| Formula | Space group | Method | Remark | Magnetic moment [μB/formula unit] |
|---|---|---|---|---|
| CrLa2CaO6 | No. 148 | DFT-PBEsol | another spin order may be lower | 2.0 |
| BeSrGe | No. 194 | DFT-r2SCAN | - | 0.00 |